Simulation summary

Task: estimate the HSE06 result for BaRuO4 in I41/amd.
Answer: formation energy -1.66 eV/atom

Task: estimate the r2SCANh result for Ge6Si6PoS23 in P1.
Answer: formation energy -0.56 eV/atom

Q: What does r2SCAN give for CrRh₂ in No. 63?
A: The formation energy is 0.00 eV/atom.

Q: What does r2SCAN give for LiPr2S3H in Immm?
A: The formation energy is -1.91 eV/atom.

Q: What does HSE06 give for CuAl2AsS2 in I-4m2?
A: The formation energy is -0.83 eV/atom.

Q: What does BLYP give for CoCu₂O₃ in No. 65 (remark: not the ground state; doubtful: it includes the strain energy of another functional's geometry)?
A: The formation energy is -0.40 eV/atom.

Q: What does r2SCAN give for CuFeIr₂ in No. 166?
A: The formation energy is -0.03 eV/atom.

Q: What does r2SCAN give for Cr₂LaNaO₈ in No. 119?
A: The formation energy is -2.41 eV/atom.

Task: estimate the r2SCAN result for MgRh in No. 4 (no spin).
Answer: formation energy -0.33 eV/atom

Task: estimate the r2SCAN result for F₆NaPt in No. 148.
Answer: formation energy -1.87 eV/atom

Q: What does r2SCAN+U give for melilite-type Ba₂CuGe₂O₇?
A: The formation energy is -2.27 eV/atom.

Q: What does r2SCAN+rVV10 give for TlAsBr4 in C2/c?
A: The formation energy is -0.61 eV/atom.

Task: estimate the r2SCAN result for Co₂Th₂Tl in No. 65.
Answer: formation energy -0.20 eV/atom

Q: What does r2SCAN+rVV10 give for SiH2ClF in Cmc21?
A: The formation energy is -1.22 eV/atom.

Q: What does MS0 give for Cu₂STe₂Zr in No. 12 (remark: doubtful: it includes the strain energy of another functional's geometry)?
A: The formation energy is -0.70 eV/atom.

Q: What does r2SCAN give for Au₃Ga₄MgY₂ in No. 115?
A: The formation energy is -0.66 eV/atom.

Task: estimate the r2SCAN result for Ba3LaNb3O12 in P-1.
Answer: formation energy -3.27 eV/atom

Task: estimate the r2SCAN result for PdY₃Zn₂ in No. 123.
Answer: formation energy -0.59 eV/atom

Q: What does r2SCAN give for MgSi₄Sr₂Zn₃ in No. 115?
A: The formation energy is -0.32 eV/atom.

Task: estimate the r2SCAN+rVV10 result for Nb₂S₆Ti in No. 12.
Answer: formation energy -1.29 eV/atom

Q: What does r2SCAN give for NSe₅Zr₄ in No. 12?
A: The formation energy is -1.57 eV/atom.

Q: What does PET-OMat-S (machine-learned potential) give for Sc5AuAg4 in P4/mmm?
A: The formation energy is -0.39 eV/atom.

Task: estimate the SOGGA11 result for CuNi₂Zr₂ in No. 15 (remark: doubtful: it includes the strain energy of another functional's geometry).
Answer: formation energy -0.32 eV/atom

Q: What does r2SCAN give for O₃PtSr in No. 63?
A: The formation energy is -1.75 eV/atom.